DFT results

Compound  Space group  Theory  Result
FePtO4  I41md  r²SCAN+U  solar-weighted absorptance of an optically thick sample 71 %; luminous transmittance T_lum for a 10 nm thin film 61 %; average interband ε₂ between 800 and 2500 nm 10
NaCl-type GdN  -  DFT-r2SCAN  solar-weighted absorptance of an optically thick sample 72 %; luminous transmittance T_lum for a 10 nm thin film 56 %; average interband ε₂ between 800 and 2500 nm 5.9
monoclinic Sr3Ni2Sb4  C2/m  r²SCAN+rVV10  solar-weighted absorptance of an optically thick sample 55 %; luminous transmittance T_lum for a 10 nm thin film 35 %; width of the hyperbolic region 0.00 eV; average interband ε₂ between 800 and 2500 nm 19
hexagonal BaAuSi  P-6m2  DFT-r2SCAN  solar-weighted absorptance of an optically thick sample 45 %; width of the hyperbolic region 0.42 eV; average interband ε₂ between 800 and 2500 nm 17
monoclinic ordered La2Sn0.5Ge0.5Te  P2/m  r²SCAN+rVV10  solar-weighted absorptance of an optically thick sample 62 %; luminous transmittance T_lum for a 10 nm thin film 41 %; width of the hyperbolic region 0.00 eV; average interband ε₂ between 800 and 2500 nm 14
rhombohedral AuRhTe2  R-3m  r²SCAN+rVV10  solar-weighted absorptance of an optically thick sample 58 %; luminous transmittance T_lum for a 10 nm thin film 28 %; width of the hyperbolic region 0.00 eV; average interband ε₂ between 800 and 2500 nm 4.2
trigonal Ba3SrTe2O9  P-3m1  DFT-r2SCAN  solar-weighted absorptance of an optically thick sample 79 %; luminous transmittance T_lum for a 10 nm thin film 90 %; width of the hyperbolic region 0.00 eV; average interband ε₂ between 800 and 2500 nm 6.5
trigonal CaAl2Ge2  P-3m1  DFT-r2SCAN  solar-weighted absorptance of an optically thick sample 57 %; luminous transmittance T_lum for a 10 nm thin film 25 %; width of the hyperbolic region 0.00 eV; average interband ε₂ between 800 and 2500 nm 0.58